DFT results

MACE-MPA-0 (machine-learned potential) gives SrPt4Ga2 (space group P42/mnm) (remark: without LO-TO splitting) an ω_max(Γ) of 192 1/cm.
r2SCAN predicts that InCu4Hf (space group F-43m, no. 216) has a N_5d(EF) of Hf in states/(eV·Hf atom) of 1.46, a N_3d(EF) of Cu in states/(eV·Cu atom) of 0.12, a N_5s(EF) of In in states/(eV·In atom) of 0.026 and a N_5p(EF) of In in states/(eV·In atom) of 0.13.
PBEsol gives YPdZnGe2 (space group I-4m2) a min. optical phonon freq. at Γ (imag. as negative) of 52.63 1/cm.
r2SCAN+rVV10 gives PtBi3 (space group P21/m) a reflectance at a wavelength of 450 nm of 58 %, a reflectance at a wavelength of 550 nm of 62 %, a reflectance at a wavelength of 633 nm of 65 % and a reflectance at a wavelength of 650 nm of 66 %.